DFT results

PBEsol+SOC gives CoPtPdNi₅ (P4/mmm, tetragonal) a net magnetic moment μ of 0.69 Bohr magnetons per atom. r2SCAN predicts that Ti₄InN (Cmcm, orthorhombic) has a net magnetic moment μ of 0.05 Bohr magnetons per atom. r2SCAN gives Ti₃AsN (Cmcm, orthorhombic) a net magnetic moment μ of 0.00 Bohr magnetons per atom. r2SCAN+U predicts that Gd₂Ni₂O₅ (Pbam, orthorhombic) (remark: the magnetic order is undecided) has a net magnetic moment μ of 0.00 Bohr magnetons per atom.